gallium-doped Si–8% Ge alloy grown at 900 °C with a dopant concentration of 10^20.11 cm⁻³
functional: our DFT code (r²SCAN)
remark: in holes, at the solubility limit
log10 of the maximum achievable doping in cm⁻³: 20.21

MoS2 with 10% WS2, doped with 10^20.2 cm⁻³ Ta, grown at 1100 °C with anion share 0.75 and 10^−2 bar of hydrogen, annealed at 500 °C
functional: HSE06 defect energies with mass action
remark: hydrogen from H2 or its compound with the anion, whichever gives it the lower chemical potential; in holes, at the solubility limit
log10 of the maximum achievable doping in cm⁻³: 20.78

potassium-doped SnO with a dopant concentration of 10^17.5 cm⁻³, grown at 400 °C and anion share 1
functional: VASP (PBEsol with hybrid band edges)
remark: in holes, at the solubility limit
log10 of the maximum achievable doping in cm⁻³: 17.16

niobium-doped MoSe2 with a dopant concentration of 10^20.7 cm⁻³, annealed at 675 °C after growth at 1100 °C, an anion share of 0.72 and a hydrogen partial pressure of 10^−4 bar
functional: our DFT code (r²SCAN)
remark: in holes, at the solubility limit
log10 of the maximum achievable doping in cm⁻³: 21.01

beryllium-doped GaAs with a dopant concentration of 10^19.25 cm⁻³, annealed at 550 °C after growth at 550 °C, an anion share of 0.52 and a hydrogen partial pressure of 10^−1 bar
functional: VASP (PBEsol with hybrid band edges)
remark: in holes, at the solubility limit
log10 of the maximum achievable doping in cm⁻³: 19.44

zinc-doped AlSb with a dopant concentration of 10^18.8 cm⁻³, annealed at 400 °C after growth at 800 °C, an anion share of 0.9 and a hydrogen partial pressure of 10^−1 bar
functional: HSE (33% exact exchange) defect energies in mass action
remark: in holes, at the solubility limit
log10 of the maximum achievable doping in cm⁻³: 20.13

Ge:Ga ([Ga] = 10^20.07 cm⁻³) grown at 700 °C
functional: our DFT code (r²SCAN)
remark: in holes, at the solubility limit
log10 of the maximum achievable doping in cm⁻³: 20.82

Si:B ([B] = 10^18.5 cm⁻³) grown at 1200 °C
functional: HSE (25% exact exchange in Si, 33% in Ge) defect energies with mass action
remark: in holes, at the solubility limit
log10 of the maximum achievable doping in cm⁻³: 19.68

4H-SiC, doped with 10^18.7 cm⁻³ Al, grown at 1600 °C with anion share 1
functional: VASP (PBEsol)
remark: in holes, at the solubility limit
log10 of the maximum achievable doping in cm⁻³: 19.63

MoS2-based alloy (WS2 fraction: 15%, dopant: P, doping level: 10^17.85/cm³, growth temp.: 650 °C, anion share: 0.62)
functional: VASP (PBEsol with hybrid band edges)
remark: in holes, at the solubility limit
log10 of the maximum achievable doping in cm⁻³: 15.85

AlSb-based alloy (GaSb fraction: 50%, dopant: Zn, doping level: 10^17.6/cm³, growth temp.: 500 °C, anion share: 0.27)
functional: HSE (33% exact exchange) defect and phase energies with PBEsol corrections in mass action
remark: in holes, at the solubility limit
log10 of the maximum achievable doping in cm⁻³: 19.59

phosphorus-doped CdTe with a dopant concentration of 10^17 cm⁻³, grown at 700 °C and anion share 0.1
functional: VASP (PBEsol)
remark: in holes, at the solubility limit
log10 of the maximum achievable doping in cm⁻³: 19.23

sodium-doped SnS with a dopant concentration of 10^19.4 cm⁻³, annealed at 350 °C after growth at 380 °C, an anion share of 1 and a hydrogen partial pressure of 10^−4 bar
functional: VASP (PBEsol)
remark: hydrogen from H2 or its compound with the anion, whichever gives it the lower chemical potential; in holes, at the solubility limit
log10 of the maximum achievable doping in cm⁻³: 20.27

ZnTe-based alloy (CdTe fraction: 15%, dopant: P, doping level: 10^19.35/cm³, growth temp.: 1000 °C, anion share: 0.2)
functional: HSE (33% exact exchange) defect energies in mass action
remark: in holes, at the solubility limit
log10 of the maximum achievable doping in cm⁻³: 19.54

CuAlO2:Mg (N_Mg = 10^19.85 cm⁻³, T_growth = 1080 °C, anion share = 1, Cu share = 0)
functional: our DFT code (r²SCAN)
remark: in holes, at the solubility limit
log10 of the maximum achievable doping in cm⁻³: 20.68

ZnS with 15% ZnSe, doped with 10^16.4 cm⁻³ Na, grown at 1000 °C with anion share 1 and 10^−1 bar of hydrogen, annealed at 500 °C
functional: HSE (33% exact exchange) defect and phase energies in mass action
remark: hydrogen from H2 or its compound with the anion, whichever gives it the lower chemical potential; in holes, at the solubility limit
log10 of the maximum achievable doping in cm⁻³: 13.61